Simulation summary

With DFT-r2SCAN, we obtain for Sc₂MnSi₂ in #12 a formation energy relative to the convex hull of 1 meV per atom, a cohesive energy Ec of 4.88 eV/atom, a density of states at the Fermi level of 0.31 per eV per atom, a bare linear specific-heat coefficient γb of 3.70 mJ/(mol K²) and a theoretical density of 3.89 g/cm^3.
Calculations on BaScTe2 in R-3m with r2SCAN+rVV10 yield a formation energy relative to the convex hull of 88 meV per atom, a cohesive energy Ec of 4.51 eV/atom, a density of states at the Fermi level of 0.60 per eV per atom, a bare linear specific-heat coefficient γb of 5.68 mJ/(mol K²), a theoretical density of 5.60 g/cm^3 and an E_form (SOC) of -1.642 eV/atom.
With DFT-r2SCAN, we obtain for Zr8C2N in C2/m a formation energy relative to the convex hull of 102 meV per atom, a cohesive energy Ec of 6.65 eV/atom, a density of states at the Fermi level of 0.62 per eV per atom, a bare linear specific-heat coefficient γb of 15.9 mJ/(mol K²) and a theoretical density of 6.35 g/cm^3.
Calculations on BaAg₄Ge in #63 with DFT-r2SCAN yield a formation energy relative to the convex hull of 116 meV per atom, a cohesive energy Ec of 3.05 eV/atom, a density of states at the Fermi level of 0.28 per eV per atom, a bare linear specific-heat coefficient γb of 3.90 mJ/(mol K²) and a theoretical density of 7.44 g/cm^3.
With DFT-r2SCAN, we obtain for MgAg5 in R32 a formation energy relative to the convex hull of 10 meV per atom, a cohesive energy Ec of 2.75 eV/atom, a density of states at the Fermi level of 0.28 per eV per atom, a bare linear specific-heat coefficient γb of 4.02 mJ/(mol K²) and a theoretical density of 8.96 g/cm^3.
Calculations on Ca₂Al₅ in #12 with DFT-r2SCAN yield a formation energy relative to the convex hull of 43 meV per atom, a cohesive energy Ec of 3.43 eV/atom, a density of states at the Fermi level of 0.30 per eV per atom, a bare linear specific-heat coefficient γb of 4.90 mJ/(mol K²) and a theoretical density of 2.36 g/cm^3.
Calculations on Sc₁₀Ge₃As₃ in #189 with DFT-r2SCAN yield a formation energy relative to the convex hull of 3 meV per atom, a cohesive energy Ec of 4.86 eV/atom, a density of states at the Fermi level of 0.63 per eV per atom, a bare linear specific-heat coefficient γb of 23.8 mJ/(mol K²) and a theoretical density of 4.69 g/cm^3.
Calculations on Y₂Co₂IrB₆ in #65 with DFT-r2SCAN yield a formation energy relative to the convex hull of 31 meV per atom, a cohesive energy Ec of 6.24 eV/atom, a density of states at the Fermi level of 0.38 per eV per atom, a bare linear specific-heat coefficient γb of 9.9 mJ/(mol K²), a theoretical density of 7.72 g/cm^3 and an E_form (SOC) of -0.606 eV/atom.
With DFT-r2SCAN, we obtain for Gd₃CoAl₃Ge₂ in #189 a formation energy relative to the convex hull of 0.0 meV per atom, a cohesive energy Ec of 4.65 eV/atom, a density of states at the Fermi level of 0.23 per eV per atom, a bare linear specific-heat coefficient γb of 4.95 mJ/(mol K²) and a theoretical density of 7.12 g/cm^3.
Calculations on TiV₅W₆ in #71 with DFT-r2SCAN yield a formation energy relative to the convex hull of 44 meV per atom, a cohesive energy Ec of 6.36 eV/atom, a density of states at the Fermi level of 0.95 per eV per atom, a bare linear specific-heat coefficient γb of 26.8 mJ/(mol K²), a theoretical density of 13.28 g/cm^3 and an E_form (SOC) of -0.026 eV/atom.
Calculations on HfFeGe in #129 with DFT-r2SCAN yield a formation energy relative to the convex hull of 12 meV per atom, a cohesive energy Ec of 5.51 eV/atom, a density of states at the Fermi level of 0.53 per eV per atom, a bare linear specific-heat coefficient γb of 3.72 mJ/(mol K²), a theoretical density of 10.66 g/cm^3 and an E_form (SOC) of -0.546 eV/atom.
Calculations on CuMnFeTe4 in P4122 with DFT-r2SCAN yield a formation energy relative to the convex hull of 54 meV per atom, a cohesive energy Ec of 3.19 eV/atom, a density of states at the Fermi level of 0.45 per eV per atom, a bare linear specific-heat coefficient γb of 7.35 mJ/(mol K²), a theoretical density of 6.51 g/cm^3 and an E_form (SOC) of -0.208 eV/atom.
Calculations on Zr4Se5S in C2/m with DFT-r2SCAN yield a formation energy relative to the convex hull of 48 meV per atom, a cohesive energy Ec of 5.43 eV/atom, a density of states at the Fermi level of 0.24 per eV per atom, a bare linear specific-heat coefficient γb of 5.7 mJ/(mol K²) and a theoretical density of 5.75 g/cm^3.
With r2SCAN+rVV10, we obtain for LaRhBi₂ in #129 a formation energy relative to the convex hull of 21 meV per atom, a cohesive energy Ec of 4.52 eV/atom, a density of states at the Fermi level of 0.57 per eV per atom, a bare linear specific-heat coefficient γb of 5.40 mJ/(mol K²), a theoretical density of 10.34 g/cm^3 and an E_form (SOC) of -0.709 eV/atom.
Calculations on Fe₃Rh₅ in #65 with DFT-r2SCAN yield a formation energy relative to the convex hull of 62 meV per atom, a cohesive energy Ec of 5.27 eV/atom, a density of states at the Fermi level of 0.65 per eV per atom, a bare linear specific-heat coefficient γb of 12.24 mJ/(mol K²) and a theoretical density of 10.47 g/cm^3.
With DFT-r2SCAN, we obtain for NbFe₄Co in #216 a formation energy relative to the convex hull of 155 meV per atom, a cohesive energy Ec of 4.91 eV/atom, a density of states at the Fermi level of 1.05 per eV per atom, a bare linear specific-heat coefficient γb of 14.88 mJ/(mol K²) and a theoretical density of 8.24 g/cm^3.
Calculations on BaCa4Pd2 in Ima2 with DFT-r2SCAN yield a formation energy relative to the convex hull of 83 meV per atom, a cohesive energy Ec of 3.04 eV/atom, a density of states at the Fermi level of 0.66 per eV per atom, a bare linear specific-heat coefficient γb of 10.85 mJ/(mol K²) and a theoretical density of 3.52 g/cm^3.
Calculations on Mg10Zn3Ga3 in P-62m with DFT-r2SCAN yield a formation energy relative to the convex hull of 42 meV per atom, a cohesive energy Ec of 1.97 eV/atom, a density of states at the Fermi level of 0.34 per eV per atom, a bare linear specific-heat coefficient γb of 13.0 mJ/(mol K²) and a theoretical density of 3.44 g/cm^3.
Calculations on TiSeS in P2/m with r2SCAN+rVV10 yield a formation energy relative to the convex hull of 6 meV per atom, a cohesive energy Ec of 4.97 eV/atom, a density of states at the Fermi level of 0.10 per eV per atom, a bare linear specific-heat coefficient γb of 0.69 mJ/(mol K²) and a theoretical density of 4.25 g/cm^3.
Calculations on Zr2RhGa8 in P4/mmm with DFT-r2SCAN yield a formation energy relative to the convex hull of 14 meV per atom, a cohesive energy Ec of 4.12 eV/atom, a density of states at the Fermi level of 0.34 per eV per atom, a bare linear specific-heat coefficient γb of 8.7 mJ/(mol K²) and a theoretical density of 7.52 g/cm^3.
With DFT-r2SCAN, we obtain for Sc₅PtAl₄ in #123 a formation energy relative to the convex hull of 32 meV per atom, a cohesive energy Ec of 4.66 eV/atom, a density of states at the Fermi level of 0.38 per eV per atom, a bare linear specific-heat coefficient γb of 8.9 mJ/(mol K²), a theoretical density of 4.65 g/cm^3 and an E_form (SOC) of -0.641 eV/atom.
Calculations on Ni₇Au₂ in #162 with DFT-r2SCAN yield a formation energy relative to the convex hull of 148 meV per atom, a cohesive energy Ec of 4.23 eV/atom, a density of states at the Fermi level of 1.23 per eV per atom, a bare linear specific-heat coefficient γb of 26.10 mJ/(mol K²), a theoretical density of 12.06 g/cm^3 and an E_form (SOC) of 0.133 eV/atom.
With DFT-r2SCAN, we obtain for TiNi (nitinol) in #139 a formation energy relative to the convex hull of 47 meV per atom, a cohesive energy Ec of 5.02 eV/atom, a density of states at the Fermi level of 1.02 per eV per atom, a bare linear specific-heat coefficient γb of 4.80 mJ/(mol K²) and a theoretical density of 6.60 g/cm^3. In experiments on TiNi (phase not stated), the density is 6.5 g/cm³.
With DFT-r2SCAN, we obtain for MoIr₅Al₄ in #123 a formation energy relative to the convex hull of 22 meV per atom, a cohesive energy Ec of 6.44 eV/atom, a density of states at the Fermi level of 0.18 per eV per atom, a bare linear specific-heat coefficient γb of 4.3 mJ/(mol K²), a theoretical density of 14.15 g/cm^3 and an E_form (SOC) of -0.852 eV/atom.